Simulation summary

Within r2SCAN+U+rVV10, NiMn2Cl6 in C2/m is found to have a total magnetic moment per formula unit of 0.00 μB.
MnRuRh2Ga2 in Cm was studied in HSE12s (remark: another spin order may be lower), where its total magnetic moment per formula unit equals 4.49 μB.
Mn2CoCd in F-43m was studied in WC (remark: not the ground state), where its total magnetic moment per formula unit equals 7.39 μB.
Ag2Th2O5 in C2/m was studied in r2SCAN+rVV10, where its total magnetic moment per formula unit equals 0.00 μB.
V3Se4 in C2/m was studied in PBEsol (remark: other calculations of this phase find no net moment), where its total magnetic moment per formula unit equals 1.94 μB.
Mn3GaN in Pm-3m was studied in r²SCAN, where its total magnetic moment per formula unit equals 3.48 μB.
Al2AsP in Pmc21 was studied in r²SCAN, where its total magnetic moment per formula unit equals 0.00 μB.
NBrCl4 in R3m was studied in optB86b-vdW, where its total magnetic moment per formula unit equals 0.00 μB.